DFT results

glassy O₆₆.₆₇Zr₃₃.₃₃, substitutional Ta impurity at the Zr site, mean over sites | HSE06 (remark: this method failed its lab check; a learned potential made the glass) | transition level above valence band (+1/0) 4.41 eV | transition level below conduction band (+1/0) 0.80 eV | transition level above valence band (0/-1) 4.58 eV | transition level below conduction band (0/-1) 0.62 eV | transition level above valence band (+1/-1) 4.50 eV | transition level below conduction band (+1/-1) 0.71 eV
intermetallic Y₅Cu₄Zn in P4/mmm, #123 | r²SCAN | nearest neighbours (Y–Cu) 2.99 Å | nearest neighbours (Y–Zn) 3.07 Å
Nb₅Ge₂As in I4/mcm, #140 | r²SCAN (remark: metallic, and in good metals electrons carry most of the heat) | bulk over shear modulus 1.84 | longitudinal sound speed 6.28 km/s | transverse sound speed 3.52 km/s | mean sound speed 3.92 km/s | Debye temperature 457 K | minimum lattice thermal conductivity 1.1 W/(m K)
Bi13O20 in I23 | r²SCAN | mean Bader basin volume (Bi) 20.0 Å³ | mean Bader basin volume (O) 14.5 Å³
CrCs₂I₂Cl₂ in Cmce, #64 | r2SCAN+U+rVV10 | hole mass (along c) 1.8 m_e | hole mass (along b) 1.8 m_e | hole mass (along a) 20 m_e
In3BAs4 in Imm2 | TASK | density of states within about 0.2 eV of the Fermi level 0.065 states/eV per atom
intermetallic Sc₂AgGa₃ in Fmmm, #69 | r²SCAN | field gradient Vzz (Ag) 7.91 ×10²¹ V/m² | field gradient's asymmetry (Ag) 0.00
cobalt ruthenium gallium germanide CoRuGaGe in F-43m, #216 | r²SCAN | energy of formation -0.14 eV/atom